DFT results

- Zn$_2$Al$_2$S$_5$ (space group P2$_1$): r2SCAN shifted to the HSE06 gap principal index of refraction at λ = 589 nm with vibration direction 3° from c 2.27, refractive index at 589 nm nearly normal to the bc plane 2.28, refractive index along the b axis at 589 nm 2.29